DFT results

We ran r²SCAN on Hf2VPtN (space group P4/mmm) and found that its wavelength (dip in reflectance) is 550 nm and its reflectance (dip in reflectance) is 47 %.
When CaZn3Si (space group Imma) is calculated with r²SCAN, the wavelength (dip in reflectance) is 670 nm and the reflectance (dip in reflectance) is 48 %.